TaTi₈Si₁₅O₄₇N in P1, triclinic
functional: r2SCANh
volume of the conventional unit cell: 846.7 Å³
number of formula units Z: 1
volume per atom: 11.76 Å³

yttrium scandium aluminum nitride (YScAlN₃) in I4mm, tetragonal
functional: DFT-PBEsol
volume of the conventional unit cell: 139.9 Å³
number of atoms in the cell: 12
volume per atom: 11.66 Å³

Y₄SeS₄ in P-1, triclinic
functional: MACE-MPA-0 (machine-learned potential)
volume of the conventional unit cell (9 atoms): 221.5 Å³

Mn-Cu-Al compound Mn₂CuAl in P4mm, tetragonal
functional: DFT-r2SCAN
volume of the conventional unit cell (Z = 1): 53.84 Å³
volume per atom: 13.46 Å³

wolframite InTaO4 in P2/c
functional: SevenNet-0 (machine-learned potential)
volume of the conventional unit cell (12 atoms): 150.4 Å³

Ca-Au-Ga compound Ca₂Au₃Ga in Cm, monoclinic
functional: DFT-HSE06
volume of the conventional unit cell (Z = 2): 266.4 Å³
volume per atom: 22.20 Å³

Al₈In₃Sb₁₂As in P1, triclinic
functional: HSEsol
volume of the conventional unit cell (24 atoms): 725.8 Å³

Na₂SiO₃ in Cmc2₁, orthorhombic
functional: rev-vdW-DF2
volume of the conventional unit cell (24 atoms): 311.5 Å³